DFT results

| Formula | Symmetry | System | Method | Shear modulus (Hill average) [GPa] | Young's modulus (Hill average) [GPa] | Elastic constant C11 [GPa] | Elastic constant C12 [GPa] | Elastic constant C13 [GPa] | Elastic constant C33 [GPa] |
|---|---|---|---|---|---|---|---|---|---|
| Hf4Mo3 | R-3m | on the lattice of Nb4Mo3 | SevenNet-0 (machine-learned potential) | 10.36 | 30.56 | 231.7 | 216.3 | 187.4 | 217.9 |